Computed values

Task: estimate the MEAM (force field) result for L10 CoPt (P4/mmm).
Answer: conventional cell volume 27.01 Å³ and number of formula units Z 1

Q: What does DFT-HSE06 give for tetragonal GaZr$_{2}$Mg (P4/mmm, tetragonal)?
A: The volume of the unit cell (4 atoms) is 79.79 Å³.

Q: What does DFT-PBEsol give for CoRuSi2Ge2 (R-3m)?
A: The volume of the conventional unit cell (hexagonal axes) is 261.3 Å³, the number of formula units Z is 3 and the volume per atom is 14.52 Å³.

Task: estimate the DFT-r2SCAN result for Au2CrInO4 (C2/m) (remark: not the ground state).
Answer: volume of the unit cell 213.2 Å³ and number of formula units Z 2

Task: estimate the DFT-r2SCAN result for tetragonal Ir$_{2}$Ta$_{2}$SrBa (P4mm, tetragonal).
Answer: unit cell volume 162.9 Å³, number of formula units Z 1 and volume per atom 27.14 Å³

Task: estimate the DFT-r2SCAN result for orthorhombic CuMnSb$_{2}$ (Amm2, orthorhombic).
Answer: unit cell volume 155.8 Å³ and number of formula units Z 2

Q: What does DFT-r2SCAN give for orthorhombic dimolybdenum carbide (Mo$_{2}$C) (Pbcn, orthorhombic)?
A: The volume of the conventional unit cell (Z = 4) is 148.9 Å³.

Task: estimate the DFT-PBEsol result for trigonal In$_{2}$Ag$_{3}$Ni (P-3m1, trigonal).
Answer: volume of the unit cell (6 atoms) 101.7 Å³

Task: estimate the Stillinger-Weber (force field) result for Cd2Hg2SeTe3 (Cm).
Answer: unit-cell volume (32 atoms) 1033 Å³

Q: What does DFT (LDA) give for tetragonal Al$_{8}$Ti (I4/mmm, tetragonal)?
A: The unit cell volume (Z = 2) is 281.5 Å³ and the volume per atom is 15.64 Å³.

Q: What does DFT-r2SCAN give for tetragonal GdSb$_{2}$O$_{4}$Cl (P4/mmm, tetragonal)?
A: The cell volume V (8 atoms) is 126.8 Å³.

Task: estimate the DFT-r2SCAN result for Ca2MgAg (Fm-3m).
Answer: unit cell volume (Z = 4) 446.2 Å³ and volume per atom 27.89 Å³

Task: estimate the WC result for orthorhombic Nb$_{3}$Ag$_{2}$S$_{6}$Te (Amm2, orthorhombic).
Answer: volume of the unit cell 456.7 Å³ and number of formula units Z 2

Task: estimate the rev-vdW-DF2 result for monoclinic Rh$_{3}$Rb$_{2}$Te$_{6}$ (C2/m, monoclinic).
Answer: cell volume V (22 atoms) 687.9 Å³ and volume per atom 31.27 Å³

Q: What does DFT-r2SCAN give for Ti2Ge3Si (C2221)?
A: The unit cell volume (24 atoms) is 368.4 Å³ and the volume per atom is 15.35 Å³.

Task: estimate the vdW-DF-C09 result for trigonal Zr$_{2}$HfSe$_{6}$ (P-31m, trigonal).
Answer: unit-cell volume (Z = 1) 220.6 Å³